Computed values

Fe2Al3 in P-3m1 was studied in PBEsol (remark: not the ground state), where its unit cell volume (Z = 1) equals 70.42 Å³. ordered LiTaSe₀.₅Te₁.₅ in P3m1 was studied in LDA, where its conventional cell volume (8 atoms) equals 162.5 Å³. Al₂Ru in P4/mmm was studied in r²SCAN, where its unit-cell volume equals 83.04 Å³ and its number of formula units Z equals 2. CdAlSbSe in R3m was studied in PBEsol, where its conventional cell volume (hexagonal axes) equals 342.1 Å³ and its number of atoms in the cell equals 12.